Calculated properties

VMn3Ni12 (P4/mmm)
functional: r2SCAN meta-GGA
volume per atom: 11.1 Å3/atom

GaC4N2H4Cl3 (C2/c)
functional: r²SCAN+rVV10
ratio of bulk to shear moduli (K/G): 2.17
longitudinal speed of sound: 3.48 km/s
transverse speed of sound: 1.86 km/s
average sound velocity: 2.07 km/s
T_D: 257 K
minimum lattice thermal conductivity κ_min: 0.69 W/(m·K)

NbNiGe (Pnma), (210) surface, no spin
functional: r2SCAN meta-GGA
surface energy per unit area: 1.97 J m-2

Ho4SnTe3 (I4/mmm)
functional: isotropic Eliashberg theory in r²SCAN
superconducting critical temperature T_c (isotropic Migdal–Eliashberg, r2SCAN): 0.0 K